Computed values

* P4O4Te2 (I-4): r2SCAN+rVV10 cell volume 439.6 Å³, number of formula units Z 2